Computed values

Compound, Space group, Functional, Result, experiment
MnSi₂P₄, "Cm, No. 8", GGA-PBE, density 3.51 g/cm³; energy above competing phases 82 meV/atom; cohesive energy 4.07 eV/atom; states at Fermi level 0.29 per eV per atom, -
NaCl-type barium selenide, -, r²SCAN+rVV10, density 4.97 g/cm³; energy above competing phases -339 meV/atom; cohesive energy 4.85 eV/atom, "density 5.02 g/cm³ (B1), cohesive energy 800 kJ/mol (heats of formation)"
Cs₂SrVI₆, "P2₁/c, No. 14", GGA-PBE, density 4.32 g/cm³; energy above competing phases 54 meV/atom; cohesive energy 2.89 eV/atom, -
Na₃Sc(BO₃)₂, "Pnnm, No. 58", r2SCAN meta-GGA, density 2.74 g/cm³; energy above competing phases 17 meV/atom; cohesive energy 5.72 eV/atom, -
CuZn(OH)₃Cl, "P2₁/m, No. 11", r²SCAN+rVV10, density 3.65 g/cm³; energy above competing phases 1 meV/atom; cohesive energy 3.68 eV/atom, -
lithium aluminum selenide, "I-42d, No. 122", r2SCAN meta-GGA, density 3.44 g/cm³; energy above competing phases -101 meV/atom; cohesive energy 3.82 eV/atom, -
cobalt(II) telluride, "P6₃/mmc, No. 194", r2SCAN meta-GGA, density 8.30 g/cm³; energy above competing phases 86 meV/atom; cohesive energy 3.54 eV/atom; states at Fermi level 0.31 per eV per atom, density 8.77 g/cm³ (B8)
MnPdCl₆, "R-3, No. 148", PBE+U, density 3.34 g/cm³, -
BaCo₂O₄, "Cmce, No. 64", r²SCAN+U, density 4.83 g/cm³, -
LaPdSb, "F-43m, No. 216", r²SCAN+rVV10, density 7.76 g/cm³; energy above competing phases 32 meV/atom; cohesive energy 5.06 eV/atom, -
TcSO₆F, "P2₁/c, No. 14", r²SCAN+rVV10, density 3.44 g/cm³; energy above competing phases -4 meV/atom; cohesive energy 4.53 eV/atom, -
MgNiZnSn, F-43m, r2SCAN meta-GGA, density 6.89 g/cm³; cohesive energy 2.76 eV/atom; states at Fermi level 0.318 per eV per atom, -